Simulation summary

1. triclinic C$_{30}$H$_{14}$CuF$_{8}$O$_{4}$ [P-1, #2]: r2SCAN+rVV10 volume 10.3 Å³ per atom
2. TaMn2Al5 [I4/mmm]: r2SCAN (remark: metallic, and in good metals electrons carry most of the heat) bulk over shear modulus 1.15, longitudinal sound speed 6.27 km/s, transverse sound speed 3.98 km/s, mean sound speed 4.38 km/s, Debye temperature 534 K, minimum lattice thermal conductivity 1.3 W/(m K)
3. Ca2AgGa3Ge4 [P-4m2]: r2SCAN volume 20.8 Å³ per atom
4. Sr8Cu3In4N5 [Immm]: r2SCAN mean Bader basin volume (Sr) 19.8 Å³, mean Bader basin volume (Cu) 19.4 Å³, mean Bader basin volume (In) 35.9 Å³, mean Bader basin volume (N) 17.6 Å³